Calculated properties

[r²SCAN, with a core hole] TmPt4Al (I4/mmm), element: Al: mean Al 2p3/2 core-level binding energy from core-hole calculations = 73.03 eV, largest Al 2p3/2 core-level shift between any two sites = 0.00 eV